First-principles data

[r²SCAN] Ga3O3N [#166]: cell volume (hexagonal axes) = 432.2 Å³, number of atoms in the cell = 42
[SevenNet-l3i5 (machine-learned potential)] MgLa2HfO6 [R-3]: cell volume (hexagonal axes) = 399.7 Å³, number of atoms in the cell = 30, volume per atom = 13.32 Å³
[GGA-PBEsol] anatase hafnia: cell volume (Z = 4) = 168.0 Å³
[r²SCAN] NaAg3NiPdO6 [#161]: cell volume (hexagonal axes, Z = 6) = 877.7 Å³, volume per atom = 12.19 Å³
[r2SCAN+rVV10] Gd(NH2)3 [P6322]: cell volume = 185.6 Å³, number of formula units Z = 2
[r²SCAN] rock-salt tin(II) telluride [#225]: cell volume = 258.5 Å³, number of atoms in the cell = 8
[optB88-vdW] YTaAs [#139]: cell volume = 246.1 Å³, number of formula units Z = 4
[HSE06+D3(BJ)] AsTe2 [#166]: cell volume (hexagonal axes) = 459.5 Å³, number of atoms in the cell = 18
[HSE] Cs2GaF5 [#123]: cell volume = 177.2 Å³, number of atoms in the cell = 8
[SCAN+rVV10] Mg2NiIr [#225]: cell volume (Z = 4) = 220.5 Å³
[GGA-PBEsol] MnFe2Ni3 [#38]: cell volume (Z = 2) = 130.3 Å³, volume per atom = 10.85 Å³
[SevenNet-l3i5 (machine-learned potential)] HfZr2MoN4 [#25]: cell volume = 93.59 Å³, number of formula units Z = 1
[GGA-PBEsol] Co2MnSn [Fm-3m]: cell volume (16 atoms) = 205.4 Å³, volume per atom = 12.84 Å³
[PBE+D3(BJ)] ReSnSe4 [#187]: cell volume (6 atoms) = 133.6 Å³
[GGA-PBEsol] H3GaNF3 [#39]: cell volume = 287.3 Å³, number of atoms in the cell = 32
[MACE-MPA-0 (machine-learned potential)] Pb2PtSeS2 [#15]: cell volume = 588.8 Å³, number of formula units Z = 4
[PBE+D3(BJ)] HfSSe [#164]: cell volume = 137.1 Å³, number of atoms in the cell = 6
[MACE-MPA-0 (machine-learned potential)] SnSiSe4 [F-43m]: cell volume = 1568 Å³, number of formula units Z = 4, volume per atom = 65.35 Å³
[r²SCAN] Hf4NiPd7Sn4 [P-43m]: cell volume = 277.6 Å³, number of atoms in the cell = 16
[r²SCAN] Ba2UCuO6 [I4/mmm]: cell volume = 297.1 Å³, number of formula units Z = 2
[HSE] Mg2PbSnS4 [#10]: cell volume (8 atoms) = 172.4 Å³
[SCAN] Ca3CoO6 [Fm-3m]: cell volume = 492.9 Å³, number of atoms in the cell = 40
[SOGGA11] Ta2NbW3 [#65]: cell volume = 204.2 Å³, number of atoms in the cell = 12
[PET-MAD-S 1.6 (machine-learned potential)] ZrTiNb2N4 [I-4m2]: cell volume (16 atoms) = 173.7 Å³, volume per atom = 10.86 Å³